Formula, Space group, Method, Calculated least direct gap [eV], Density [g/cm³], Energy above competing phases [meV/atom]
Y2Pb2O7, "Fd-3m, #227", HSE06, 2.42, 7.80, -21